Simulation summary

formula; symmetry; case; functional; remark; result; measured
PbGaO(BO₃); Pnma, no. 62; -; r²SCAN; -; magnetization M 0.00 μB/atom; -
WFeAl₄; F222, no. 22; transition: Curie; PBE linear response, Monte Carlo; -; Curie temperature from linear-response exchange parameters 779 K; -
Ac₂NiO₄; I4/mmm, no. 139; transition: Néel; r2SCAN+U fit to orders, mean field; -; mean-field Néel temperature T_N from energy mapping 451 K; -
2H-silicon carbide; P6₃mc, no. 186; -1.6% biaxial strain in the (11-20) plane; GW (G₀W₀@PBEsol); -; computed Eg 3.09 eV; unstrained SiC (2H, P63mc): band gap = 3.3 eV
Ti3In4; P4/mbm; -; r²SCAN; -; ΔHf -0.13 eV atom⁻¹; -
Na2Cr2O7; C2/m; -; B3LYP; -; computed Eg 4.31 eV; -
scandium dihydride; Fm-3m, no. 225; on the lattice of TiH2; PW91; -; "DOS within ~0.2 eV of EF 0.195 states/eV per atom; ⟨vF⟩ 6.330 10⁵ m/s"; -
lithium metaborate; P2₁/c, no. 14; -; r²SCAN; without LO-TO splitting; highest optical phonon frequency at Γ 1492 1/cm; -
ThAlH; Cmcm, no. 63; wavelength: 633, thickness: 10; r2SCAN+rVV10; -; "chroma C* 4; fraction of incident solar radiation absorbed by a flat surface 40 %; daylight transmittance at a film thickness of 10 nm 19 %; bandwidth of hyperbolic dispersion 0.00 eV; absolute reflectance anisotropy between polarizations at 633 nm 5 points"; -
GaYN₂; P-4m2, no. 115; -; LAK; without LO-TO splitting; highest optical phonon frequency at Γ 607 1/cm; -
VCrH₄; R-3m, no. 166; -; r²SCAN; -; cell volume per atom 6.6 A^3/atom; -
Na₂HgS₂; C2/m, no. 12; -; HSE06; -; computed Eg (direct) 3.55 eV; -
SiGe7; P-43m; -; PBEsol; -; bulk elastic modulus 71 GPa; -
uranium diarsenide; P4/nmm, no. 129; -; r²SCAN; -; magnetization M 0.00 μB/atom; -
CsSrBr3; Pnma; -; PBE; -; "ρ 3.61 g/cc; decomposition energy (negative if stable) -27 meV/atom; cohesive energy (E_coh) 3.34 eV atom⁻¹"; -
Hf₃Cu₃Sn₃Sb; R3c, no. 161; (11-20) facet, another cut; r²SCAN; -; γ_surf 1.21 J/m²; -
antifluorite potassium sulfide; -; -; PBEsol; -; "unit-cell parameter a 7.317 Å; ρ 1.869 g/cc; ⟨dNN⟩ 3.168 Å"; a = 7.39 Å (fluorite, X-ray diffraction), density = 1.74 g/cm³
SrLaCdH; P4/nmm, no. 129; -; rev-vdW-DF2; -; magnetization M 0.00 μB/atom; -
Rb₄Sn₉; I4mm, no. 107; -; r²SCAN; -; cell volume per atom 42.0 A^3/atom; -
Ba₃Ag₂Ge₂Te; R-3m, no. 166; -; r²SCAN; -; "Fermi velocity (RMS average) 3.66 10⁵ m/s; intermediate-to-minimum plasma frequency ratio 7.8"; -
UPtAs; P6₃/mmc, no. 194; -; r²SCAN; the magnetic order is undecided; "largest site-resolved magnetic moment 2.57 μB; Js 0.00 T; magnitude of the spin polarisation of the Fermi-level density of states 0.0 %; energy change from FM to the most stable non-FM ordering -1 meV per magnetic atom"; -
antifluorite sodium selenide; -; +1% biaxial strain in the (111) plane; PBEsol; -; "wavenumber of the lowest-lying optical phonon at the Brillouin zone centre (negative if imaginary) 152.1 1/cm; lattice thermal conductivity (κxx + κyy + κzz)/3 at 300 K 3.801 W/m·K; κL (⊥ c, 300 K) 3.724 W/m·K; c-axis component of the lattice thermal conductivity tensor at 300 K 3.955 W/m·K; κl,avg (300 K, no isotope scattering) 3.839 W/m·K"; -
HfZr₂CN₂; P3m1, no. 156; -; r²SCAN; -; intrinsic resistivity at 300 K 15.9 μΩ-cm; -
Sc5InN6; Cmmm; -; vdW-DF-cx; -; reciprocal of the direction-averaged inverse hole effective mass 0.333 m_0; -
LuRh2In; Fm-3m; -; r²SCAN; -; computed Eg 0.00 eV; -
In₂AlP₂As; I-4m2, no. 119; -; PET-OMAD-S (machine-learned potential); -; "C44 40.00 GPa; ν (Hill average) 0.299; empirically predicted hardness HV 4.629 GPa; longitudinal wave speed cL in a polycrystal 4.905 km/s; polycrystalline transverse sound velocity 2.624 km/s; Debye characteristic temperature from elastic data 300.6 K"; -
CaTe₃; P4/mmm, no. 123; -; r2SCAN+rVV10; -; cell volume per atom 32.3 A^3/atom; -
silver copper sulfide; P2₁/m, no. 11; -; r²SCAN; -; ΔHf -0.09 eV atom⁻¹; -
CaPtSi; P2₁3, no. 198; (201) facet; r²SCAN; -; γ_surf 1.23 J/m²; -
GaBNP; P3m1, no. 156; -1.5% biaxial strain in the (0001) plane; r²SCAN; -; computed Eg 0.78 eV; -
RhIrAl₂; Fm-3m, no. 225; -; r2SCAN, harmonic; -; "lowest Γ-point optical phonon frequency (r2SCAN, negative if imaginary) 189 1/cm; highest Γ-point phonon frequency without LO-TO splitting (r2SCAN) 342 1/cm; lowest phonon frequency at cell-doubling wave vectors from r2SCAN (negative values denote imaginary modes) 118 1/cm; largest imaginary phonon frequency (r2SCAN, given as negative, 0 if none) 0 1/cm; highest phonon frequency calculated with r2SCAN 420 1/cm; r2SCAN phonon frequency averaged over all modes 234 1/cm"; -
TaIrCo₂; P4/mmm, no. 123; -; PBEsol; -; "wavenumber of the lowest-lying optical phonon at the Brillouin zone centre (negative if imaginary) 127.7 1/cm; basal-plane ρe-ph at 300 K 13.90 μΩ-cm; phonon resistivity ρph parallel to c at T = 300 K 10.90 μΩ-cm; λ 0.229; electronic mean free path at T = 300 K 9.466 nm"; -